Q: What does r²SCAN+rVV10 give for orthorhombic KPtSi (space group Pnma, #62)?
A: The lowest plasma energy ħω_p over all polarisations is 0.93 eV, the solar absorptance of a flat surface is 60 %, the localized surface plasmon resonance quality factor −ε1/ε2 at 633 nm is 0.03, the reflectance R at λ = 633 nm is 43 %, the visible light transmission (VLT) at 10 nm film thickness is 67 % and the polarization-dependent reflectance difference (633 nm) is 59 points.

Task: estimate the r²SCAN+rVV10 result for tetragonal MoReO4F2 (space group P4/mmm, #123).
Answer: lowest plasma energy ħω_p over all polarisations 1.22 eV, solar absorptance of a flat surface 36 %, localized surface plasmon resonance quality factor −ε1/ε2 at 633 nm 8.53, reflectance R at λ = 633 nm 63 %, visible light transmission (VLT) at 10 nm film thickness 92 % and polarization-dependent reflectance difference (633 nm) 94 points

Q: What does r²SCAN+rVV10 give for tetragonal Hg3CdSe (space group P4/nmm, #129)?
A: The lowest plasma energy ħω_p over all polarisations is 2.22 eV, the solar absorptance of a flat surface is 53 %, the localized surface plasmon resonance quality factor −ε1/ε2 at 633 nm is 0.00 and the reflectance R at λ = 633 nm is 34 %.

Q: What does r2SCAN give for Hg2AuNbF6 (space group P312)?
A: The lowest plasma energy ħω_p over all polarisations is 0.12 eV, the solar absorptance of a flat surface is 40 %, the localized surface plasmon resonance quality factor −ε1/ε2 at 633 nm is 6.90, the reflectance R at λ = 633 nm is 66 % and the visible light transmission (VLT) at 10 nm film thickness is 92 %.

Q: What does r2SCAN give for hexagonal SrCuGe (space group P-6m2, #187)?
A: The lowest plasma energy ħω_p over all polarisations is 2.16 eV, the solar absorptance of a flat surface is 43 %, the localized surface plasmon resonance quality factor −ε1/ε2 at 555 nm is 0.50, the reflectance R at λ = 555 nm is 67 % and the polarization-dependent reflectance difference (555 nm) is 39 points.

Task: estimate the r2SCAN result for BaOsO3 (space group Pm-3m).
Answer: lowest plasma energy ħω_p over all polarisations 0.54 eV, solar absorptance of a flat surface 57 %, localized surface plasmon resonance quality factor −ε1/ε2 at 633 nm 0.00, reflectance R at λ = 633 nm 29 %, visible light transmission (VLT) at 10 nm film thickness 93 % and polarization-dependent reflectance difference (633 nm) 71 points

Q: What does PBEsol give for cubic antiperovskite Ni3InC (wavelength: 633, thickness: 10)?
A: The lowest plasma energy ħω_p over all polarisations is 3.91 eV, the ratio of the second-largest to the largest principal plasma energy is 1, the reflectance R at λ = 633 nm is 43 %, the localized surface plasmon resonance quality factor −ε1/ε2 at 633 nm is 0.00, the CIELAB lightness is 69 and the a* (redness/greenness) is 5.

Task: estimate the r²SCAN+rVV10 result for tetragonal CsNa2MgP (space group P4/nmm, #129).
Answer: lowest plasma energy ħω_p over all polarisations 0.36 eV, solar absorptance of a flat surface 52 %, localized surface plasmon resonance quality factor −ε1/ε2 at 633 nm 1.01, reflectance R at λ = 633 nm 35 %, visible light transmission (VLT) at 10 nm film thickness 85 % and polarization-dependent reflectance difference (633 nm) 57 points

Q: What does r²SCAN+rVV10 give for rhombohedral Li3Lu2Te4 (space group R-3m, #166)?
A: The lowest plasma energy ħω_p over all polarisations is 0.65 eV, the solar absorptance of a flat surface is 72 %, the localized surface plasmon resonance quality factor −ε1/ε2 at 633 nm is 0.00, the reflectance R at λ = 633 nm is 18 %, the visible light transmission (VLT) at 10 nm film thickness is 82 % and the polarization-dependent reflectance difference (633 nm) is 10 points.

Q: What does PBE give for tetragonal SrPtN (space group P4/mmm, #123) (wavelength: 633, thickness: 10)?
A: The lowest plasma energy ħω_p over all polarisations is 1.88 eV, the width of the transparency window above the lowest plasmon is 0.00 eV, the reflectance R at λ = 633 nm is 47 %, the localized surface plasmon resonance quality factor −ε1/ε2 at 633 nm is 0.00, the CIELAB lightness is 75 and the a* (redness/greenness) is -3.

Q: What does PBE give for Y2MgSn2 (space group P4/mbm) (wavelength: 300, thickness: 10)?
A: The lowest plasma energy ħω_p over all polarisations is 2.48 eV, the reflectance R at λ = 300 nm is 55 %, the localized surface plasmon resonance quality factor −ε1/ε2 at 300 nm is 0.45, the CIELAB lightness is 77, the a* (redness/greenness) is 1 and the yellowness (b*) is 0.00.

Task: estimate the r2SCAN result for cubic LiMg2Sb (space group Fm-3m, #225).
Answer: lowest plasma energy ħω_p over all polarisations 6.21 eV, solar absorptance of a flat surface 22 %, localized surface plasmon resonance quality factor −ε1/ε2 at 250 nm 1.75, reflectance R at λ = 250 nm 70 %, visible light transmission (VLT) at 10 nm film thickness 36 % and polarization-dependent reflectance difference (250 nm) 0 points

Task: estimate the r²SCAN+rVV10 result for SrGaSn (space group P63/mmc) (wavelength: 633, thickness: 10).
Answer: lowest plasma energy ħω_p over all polarisations 1.61 eV, reflectance R at λ = 633 nm 54 %, localized surface plasmon resonance quality factor −ε1/ε2 at 633 nm 0.00, CIELAB lightness 79, a* (redness/greenness) -1 and yellowness (b*) 0.00

Task: estimate the PBEsol result for BaTl5 (space group P6/mmm) (wavelength: 250, thickness: 10).
Answer: lowest plasma energy ħω_p over all polarisations 5.44 eV, ratio of the second-largest to the largest principal plasma energy 0.79, reflectance R at λ = 250 nm 58 %, localized surface plasmon resonance quality factor −ε1/ε2 at 250 nm 1.18, CIELAB lightness 87 and a* (redness/greenness) 2

Q: What does r²SCAN+rVV10 give for tetragonal LiSrPo3 (space group P4/nmm, #129)?
A: The lowest plasma energy ħω_p over all polarisations is 0.09 eV, the solar absorptance of a flat surface is 39 %, the localized surface plasmon resonance quality factor −ε1/ε2 at 555 nm is 3.13, the reflectance R at λ = 555 nm is 69 %, the visible light transmission (VLT) at 10 nm film thickness is 89 % and the polarization-dependent reflectance difference (555 nm) is 69 points.

Task: estimate the PBEsol result for HfRh2Pd (space group P4/mmm) (wavelength: 633, thickness: 10).
Answer: lowest plasma energy ħω_p over all polarisations 5.17 eV, ratio of the second-largest to the largest principal plasma energy 1, reflectance R at λ = 633 nm 43 %, localized surface plasmon resonance quality factor −ε1/ε2 at 633 nm 0.00, CIELAB lightness 75 and a* (redness/greenness) -2

Q: What does PBEsol give for tetragonal CaZn2Ga2 (space group I4/mmm, #139) (wavelength: 633, thickness: 10)?
A: The lowest plasma energy ħω_p over all polarisations is 5.94 eV, the reflectance R at λ = 633 nm is 52 %, the localized surface plasmon resonance quality factor −ε1/ε2 at 633 nm is 0.00, the CIELAB lightness is 80, the a* (redness/greenness) is -3 and the yellowness (b*) is 1.

Task: estimate the r2SCAN result for KAlGe (space group P4/nmm).
Answer: lowest plasma energy ħω_p over all polarisations 0.14 eV, solar absorptance of a flat surface 63 %, localized surface plasmon resonance quality factor −ε1/ε2 at 633 nm 0.00 and reflectance R at λ = 633 nm 37 %

Task: estimate the r2SCAN result for rhombohedral HfMo8Ga (space group R-3m, #166) (wavelength: 633, thickness: 10).
Answer: lowest plasma energy ħω_p over all polarisations 3.07 eV, reflectance R at λ = 633 nm 62 %, localized surface plasmon resonance quality factor −ε1/ε2 at 633 nm 0.00, CIELAB lightness 82, a* (redness/greenness) 1 and yellowness (b*) 1

Task: estimate the PBEsol result for PmPd6Bi (space group Fm-3m) (wavelength: 633, thickness: 10).
Answer: lowest plasma energy ħω_p over all polarisations 3.28 eV, reflectance R at λ = 633 nm 48 %, localized surface plasmon resonance quality factor −ε1/ε2 at 633 nm 0.00, CIELAB lightness 75, a* (redness/greenness) 2 and yellowness (b*) -3

Q: What does PBEsol give for trigonal Sc2SF2 (space group P-3m1, #164) (wavelength: 633, thickness: 10)?
A: The lowest plasma energy ħω_p over all polarisations is 1.20 eV, the width of the transparency window above the lowest plasmon is 1.10 eV, the reflectance R at λ = 633 nm is 61 %, the localized surface plasmon resonance quality factor −ε1/ε2 at 633 nm is 0.33, the CIELAB lightness is 83 and the a* (redness/greenness) is -3.

Q: What does PBE give for cubic Os2ZrAl (space group Fm-3m, #225) (wavelength: 633, thickness: 10)?
A: The lowest plasma energy ħω_p over all polarisations is 4.85 eV, the lowest plasmon energy ħω_pl is 20.61 eV, the reflectance R at λ = 633 nm is 52 %, the localized surface plasmon resonance quality factor −ε1/ε2 at 633 nm is 0.00, the CIELAB lightness is 79 and the a* (redness/greenness) is -6.

Q: What does r²SCAN+rVV10 give for orthorhombic RbAuC4 (space group Pmma, #51)?
A: The lowest plasma energy ħω_p over all polarisations is 0.30 eV, the solar absorptance of a flat surface is 70 %, the localized surface plasmon resonance quality factor −ε1/ε2 at 1064 nm is 0.00, the reflectance R at λ = 1064 nm is 38 %, the visible light transmission (VLT) at 10 nm film thickness is 70 % and the polarization-dependent reflectance difference (1064 nm) is 43 points.

Q: What does PBEsol give for half-Heusler MgNiSb (space group F-43m, #216) (wavelength: 250, thickness: 10)?
A: The lowest plasma energy ħω_p over all polarisations is 5.90 eV, the ratio of the second-largest to the largest principal plasma energy is 1, the reflectance R at λ = 250 nm is 40 %, the localized surface plasmon resonance quality factor −ε1/ε2 at 250 nm is 0.00, the CIELAB lightness is 57 and the a* (redness/greenness) is 12.